Simulation summary

Crystal & Space group & System & Theory & Remark & Lowest plasmon energy (best-conducting or mean polarization) [eV] \\
\hline
Hf2Te & C2/m & - & r2SCAN, for the best-conducting or the mean polarisation & above a zero of ε1 at 1.43 eV that is too damped to count & 18.55 \\
Ba$_5$Hg$_3$ & P6$_3$/mcm, no. 193 & wavelength: 555, thickness: 10 & r2SCAN, for the best-conducting or the mean polarisation & above a zero of ε1 at 0.80 eV that is too damped to count & 6.83 \\
CaTaB4 & Pbam & - & r2SCAN, for the best-conducting or the mean polarisation & above a zero of ε1 at 0.74 eV that is too damped to count & 18.72 \\
Nb$_5$Si$_3$B & P6$_3$/mcm, no. 193 & - & r2SCAN, for the best-conducting or the mean polarisation & above a zero of ε1 at 2.48 eV that is too damped to count & 21.49 \\
Sr$_2$Zn$_6$Si$_3$ & P-62m, no. 189 & - & r2SCAN, for the best-conducting or the mean polarisation & above a zero of ε1 at 0.84 eV that is too damped to count & 13.10 \\
YGe$_3$ & Cmcm, no. 63 & - & r2SCAN, for the best-conducting or the mean polarisation & - & 16.12 \\
IrGe & Pnma, no. 62 & - & r2SCAN, for the best-conducting or the mean polarisation & above a zero of ε1 at 1.55 eV that is too damped to count & 21.12 \\